Calculated properties

With r2SCAN, we obtain for Hf3Pt12Sn [P4/mmm] an electrons per atom (filled shells, Sn 5p) of 2.5 and a band centre from the Fermi level (filled shells, Sn 5p) of -5.41 eV.
With r2SCAN, we obtain for PaNpO₆ [No. 139] an electrons per atom (filled shells, Pa 6d) of 1.5, a band centre from the valence band top (filled shells, Pa 6d) of -3.05 eV, an electrons per atom (filled shells, Pa 5f) of 1.5, a band centre from the valence band top (filled shells, Pa 5f) of -1.78 eV, an electrons per atom (filled shells, Np 6d) of 1.6 and a band centre from the valence band top (filled shells, Np 6d) of -3.52 eV.
With r2SCAN, we obtain for Y₂Ga₃Sn [No. 25] an electrons per atom (filled shells, Y 4d) of 2.1, a band centre from the Fermi level (filled shells, Y 4d) of -2.15 eV, an electrons per atom (filled shells, Ga 4s) of 1.0, a band centre from the Fermi level (filled shells, Ga 4s) of -7.64 eV, an electrons per atom (filled shells, Ga 4p) of 2.4 and a band centre from the Fermi level (filled shells, Ga 4p) of -3.32 eV.
With r2SCAN, we obtain for CrAmOS₂ [No. 12] an electrons per atom (filled shells, Cr 3d) of 4.4, a band centre from the valence band top (filled shells, Cr 3d) of -2.63 eV, an electrons per atom (filled shells, Am 6d) of 1.3, a band centre from the valence band top (filled shells, Am 6d) of -4.07 eV, an electrons per atom (filled shells, Am 5f) of 6.3 and a band centre from the valence band top (filled shells, Am 5f) of -0.95 eV.
Calculations on Ru₂ZrSi [No. 225] with r2SCAN yield an electrons per atom (filled shells, Ru 4d) of 7.5, a band centre from the valence band top (filled shells, Ru 4d) of -3.00 eV, an electrons per atom (filled shells, Zr 4d) of 3.0, a band centre from the valence band top (filled shells, Zr 4d) of -3.57 eV, an electrons per atom (filled shells, Si 3p) of 2.7 and a band centre from the valence band top (filled shells, Si 3p) of -4.65 eV.
With r2SCAN, we obtain for La₂Cu₄Ge₃As [No. 99] an electrons per atom (filled shells, Ge 4s) of 1.4, a band centre from the Fermi level (filled shells, Ge 4s) of -9.08 eV, an electrons per atom (filled shells, Ge 4p) of 3.1, a band centre from the Fermi level (filled shells, Ge 4p) of -3.30 eV, an electrons per atom (filled shells, As 4s) of 1.6 and a band centre from the Fermi level (filled shells, As 4s) of -11.88 eV.
Calculations on LaFe2SiB [I4mm] with r2SCAN yield an electrons per atom (filled shells, La 5d) of 2.2, a band centre from the Fermi level (filled shells, La 5d) of -2.66 eV, an electrons per atom (filled shells, La 4f) of 0.2, a band centre from the Fermi level (filled shells, La 4f) of -1.82 eV, an electrons per atom (filled shells, Fe 3d) of 6.8 and a band centre from the Fermi level (filled shells, Fe 3d) of -2.59 eV.
Calculations on La2Pt4SnSb3 [P-4m2] with r2SCAN yield an electrons per atom (filled shells, La 5d) of 2.1, a band centre from the Fermi level (filled shells, La 5d) of -2.65 eV, an electrons per atom (filled shells, La 4f) of 0.2, a band centre from the Fermi level (filled shells, La 4f) of -1.83 eV, an electrons per atom (filled shells, Pt 5d) of 9.1 and a band centre from the Fermi level (filled shells, Pt 5d) of -3.76 eV.
Calculations on Y4GeSiS2 [I-4m2] with r2SCAN yield an electrons per atom (filled shells, Y 4d) of 2.0, an electrons per atom (filled shells, Ge 4s) of 1.4, a band centre from the Fermi level (filled shells, Ge 4s) of -7.91 eV, an electrons per atom (filled shells, Ge 4p) of 3.2, a band centre from the Fermi level (filled shells, Ge 4p) of -1.40 eV and an electrons per atom (filled shells, Si 3p) of 3.2.
Calculations on MnRhCuGa [No. 216] with r2SCAN yield an electrons per atom (filled shells, Ga 4s) of 1.2, a band centre from the Fermi level (filled shells, Ga 4s) of -7.51 eV, an electrons per atom (filled shells, Ga 4p) of 2.7 and a band centre from the Fermi level (filled shells, Ga 4p) of -3.86 eV.
With r2SCAN, we obtain for Ba2CaMoO6 [Fm-3m] an electrons per atom (filled shells, Ba 5p) of 5.9, a band centre from the valence band top (filled shells, Ba 5p) of -10.82 eV, an electrons per atom (filled shells, Mo 4d) of 3.3, a band centre from the valence band top (filled shells, Mo 4d) of -3.90 eV, an electrons per atom (filled shells, O 2p) of 5.1 and a band centre from the valence band top (filled shells, O 2p) of -1.76 eV.
With r2SCAN, we obtain for Sc₄Cu₂Ga₅ [No. 10] an electrons per atom (filled shells, Ga 4p) of 2.4 and a band centre from the Fermi level (filled shells, Ga 4p) of -2.82 eV.
Calculations on BaYCoMnO5 [Cm] with r2SCAN+U yield an electrons per atom (filled shells, Ba 5p) of 5.9, a band centre from the Fermi level (filled shells, Ba 5p) of -12.13 eV, an electrons per atom (filled shells, Y 4d) of 1.2, a band centre from the Fermi level (filled shells, Y 4d) of -4.30 eV, an electrons per atom (filled shells, Co 3d) of 7.1 and a band centre from the Fermi level (filled shells, Co 3d) of -3.57 eV.
Calculations on Sr2Pt2GaAl [Ibam] with r2SCAN yield an electrons per atom (filled shells, Pt 5d) of 9.2, a band centre from the Fermi level (filled shells, Pt 5d) of -3.49 eV, an electrons per atom (filled shells, Ga 4s) of 1.4, a band centre from the Fermi level (filled shells, Ga 4s) of -6.42 eV, an electrons per atom (filled shells, Ga 4p) of 2.3 and a band centre from the Fermi level (filled shells, Ga 4p) of -3.36 eV.
With r2SCAN, we obtain for BaBi(BF4)F6 [Pnma] an electrons per atom (filled shells, B 2p) of 0.8, a band centre from the valence band top (filled shells, B 2p) of -3.99 eV, an electrons per atom (filled shells, F 2p) of 5.6 and a band centre from the valence band top (filled shells, F 2p) of -1.65 eV.
Calculations on CoC₄O₄·6H₂O [No. 14] with r2SCAN+U+rVV10 yield an electrons per atom (filled shells, Co 3d) of 7.2, a band centre from the valence band top (filled shells, Co 3d) of -1.93 eV, an electrons per atom (filled shells, H 1s) of 0.4, a band centre from the valence band top (filled shells, H 1s) of -7.48 eV, an electrons per atom (filled shells, C 2p) of 2.3 and a band centre from the valence band top (filled shells, C 2p) of -5.12 eV.
Calculations on Y₂Ti₂GeSi [No. 99] with r2SCAN yield an electrons per atom (filled shells, Y 4d) of 2.1, a band centre from the Fermi level (filled shells, Y 4d) of -1.73 eV, an electrons per atom (filled shells, Ti 3d) of 2.9, a band centre from the Fermi level (filled shells, Ti 3d) of -1.32 eV, an electrons per atom (filled shells, Ge 4s) of 1.4 and a band centre from the Fermi level (filled shells, Ge 4s) of -8.56 eV.
Calculations on CuScTe₂ [No. 12] with r2SCAN+rVV10 yield an electrons per atom (filled shells, Cu 3d) of 9.8, a band centre from the valence band top (filled shells, Cu 3d) of -2.95 eV, an electrons per atom (filled shells, Sc 3d) of 1.8, a band centre from the valence band top (filled shells, Sc 3d) of -2.82 eV, an electrons per atom (filled shells, Te 5s) of 1.8 and a band centre from the valence band top (filled shells, Te 5s) of -11.80 eV.
With r2SCAN+rVV10, we obtain for C12H21NO3S [P21] an electrons per atom (filled shells, N 2p) of 3.8, a band centre from the valence band top (filled shells, N 2p) of -4.42 eV, an electrons per atom (filled shells, S 3p) of 2.7 and a band centre from the valence band top (filled shells, S 3p) of -4.52 eV.
Calculations on Ba₃YFe₂O₉ [No. 164] with r2SCAN+U yield an electrons per atom (filled shells, O 2p) of 5.1 and a band centre from the Fermi level (filled shells, O 2p) of -2.03 eV.
Calculations on RbNpO₄ [No. 14] with r2SCAN yield an electrons per atom (filled shells, O 2p) of 4.4 and a band centre from the valence band top (filled shells, O 2p) of -2.32 eV.
With r2SCAN+rVV10, we obtain for C₂₈H₁₆Br₄N₄ [No. 2] an electrons per atom (filled shells, Br 4p) of 4.9 and a band centre from the valence band top (filled shells, Br 4p) of -2.86 eV.
Calculations on Tl₂BiAuCl₆ [No. 1] with r2SCAN+rVV10 yield an electrons per atom (filled shells, Au 5d) of 9.6, a band centre from the valence band top (filled shells, Au 5d) of -2.41 eV, an electrons per atom (filled shells, Cl 3p) of 5.4 and a band centre from the valence band top (filled shells, Cl 3p) of -2.44 eV.
Calculations on CaLaCu2 [P63/mmc] with r2SCAN yield an electrons per atom (filled shells, La 5d) of 2.8, a band centre from the Fermi level (filled shells, La 5d) of -1.60 eV, an electrons per atom (filled shells, La 4f) of 0.1, a band centre from the Fermi level (filled shells, La 4f) of -1.57 eV, an electrons per atom (filled shells, Cu 3d) of 9.8 and a band centre from the Fermi level (filled shells, Cu 3d) of -2.91 eV.